Computed values

formula, symmetry, method, remark, result
rhombohedral V5Mn4Fe2, R-3m, DFT (r2SCAN), -, volume of the conventional unit cell (hexagonal axes) 427.7 Å³; number of formula units Z 3; volume per atom 12.96 Å³
Sc2SnS4, Cmcm, DFT (r2SCAN), -, volume of the conventional unit cell (Z = 4) 601.4 Å³
Mo3Ir2Cu3, R32, MACE-MPA-0 (machine-learned potential), -, "volume of the conventional unit cell (hexagonal axes, Z = 3) 342.5 Å³"
MgCd2Te3, P-3m1, DFT (r2SCAN), -, volume of the conventional unit cell (Z = 1) 165.7 Å³
rhombohedral Ti2NbB6, R-3m, DFT (PBE), -, volume of the conventional unit cell (hexagonal axes) 239.0 Å³; number of atoms in the cell 27
rocksalt europium(II) telluride, -, r2SCAN0, -, volume of the conventional unit cell (8 atoms) 292.5 Å³
orthorhombic Mo3PtB4, Pmmm, DFT (r2SCAN), -, volume of the conventional unit cell (Z = 1) 83.34 Å³
tetragonal PtNiCuAl3, P4mm, vdW-DF2, -, volume of the conventional unit cell (Z = 1) 85.27 Å³
hexagonal Ti2Sn, P63/mmc, MACE-MPA-0 (machine-learned potential), -, volume of the conventional unit cell 109.2 Å³; number of formula units Z 2
anatase hafnia, -, WC, -, volume of the conventional unit cell 168.1 Å³; number of formula units Z 4; volume per atom 14.00 Å³
CsCl-type MgTl, -, DFT (r2SCAN), -, volume of the conventional unit cell (2 atoms) 47.88 Å³
BaMg4Au2, P42/mnm, DFT (r2SCAN), -, volume of the conventional unit cell 334.7 Å³; number of atoms in the cell 14
monoclinic AgInSSe, Cc, DFT (PBEsol), -, volume of the conventional unit cell (Z = 4) 407.4 Å³
trigonal GaAl2P3, P3m1, DFT (PBEsol), -, volume of the conventional unit cell (Z = 1) 122.1 Å³
Au2Bi, Fd-3m, DFT (PBEsol), -, volume of the conventional unit cell 506.5 Å³; number of formula units Z 8
Ni6FeO7, P63/mmc, r2SCAN+U, -, volume of the conventional unit cell (28 atoms) 259.6 Å³
rhombohedral Cr2RuC, R3m, DFT (r2SCAN), -, "volume of the conventional unit cell (hexagonal axes, 12 atoms) 128.6 Å³; volume per atom 10.72 Å³"
hexagonal SiC (silicon carbide), P-6m2, GFN1-xTB (tight binding), -, volume of the conventional unit cell 19.55 Å³; number of formula units Z 1
tetragonal Cu3AlSi2B12, P42/mmc, r2SCANh, -, volume of the conventional unit cell (36 atoms) 340.2 Å³; volume per atom 9.450 Å³
MgScPdSn, F-43m, SOGGA11, -, volume of the conventional unit cell 327.8 Å³; number of formula units Z 4
orthorhombic Sr2Ag3, Immm, AM05, -, volume of the conventional unit cell 267.3 Å³; number of atoms in the cell 10
Yb2RhRuO6, C2/m, DFT (r2SCAN), -, volume of the conventional unit cell (Z = 2) 230.8 Å³
orthorhombic CaAg2SnS4, I222, PET-OMAD-S (machine-learned potential), doubtful: it relaxed to a cell whose proportions differ from the given one's by over 8%, volume of the conventional unit cell (Z = 2) 358.8 Å³; volume per atom 22.43 Å³
D022 vanadium trialuminide, -, vdW-DF3-opt2, -, volume of the conventional unit cell (8 atoms) 116.4 Å³